With HSE06+D3, we obtain for ordered BiSe1.5S0.5 (#8) (remark: doubtful: the result may have an error that comes from the set-up or the analysis) a mean distance from the Bi site to its first shell of neighbours of 2.811 Å.